First-principles data

With r²SCAN, we obtain for the (11-20) surface of GaB2P2Sb [P3m1] (3.6 Å film) a surface energy of 0.62 J/m2.

With r²SCAN, we obtain for the (21-3) surface of Sn7Nb4O24 [P2/m] a surface energy of 1.40 J/m2.

Calculations on the (100) surface of In2TeS4 [I4/m, no. 87] with r2SCAN+rVV10 yield a surface energy of 0.39 J/m2.

Calculations on the (110) surface of Mo4Ni2N [Fd-3m] (no spin) with r²SCAN yield a surface energy of 2.85 J/m2.